{"formula": "Ag2FeF5", "sg": "Immm", "xc": "r²SCAN+U", "formation energy from the elements [eV per atom]": -1.93}
{"formula": "YFeRhSi2", "sg": "I-4m2", "xc": "r²SCAN", "formation energy from the elements [eV per atom]": -0.86}